First-principles data

Q: What does r²SCAN give for SiO2 (I-42d)?
A: The mean electronic permittivity is 2.10, the mean static permittivity is 3.7, the mean polar phonon is 104 meV and the mean phonon is 71 meV.
Experiment gives SiO2 (amorphous) a static permittivity of 3.78 (298 K). Experiment gives SiO2 (phase not stated) an electronic permittivity of 2.3 (from n squared).

Q: What does r²SCAN give for BaMoO4 (Pnma)?
A: The mean electronic permittivity is 3.25.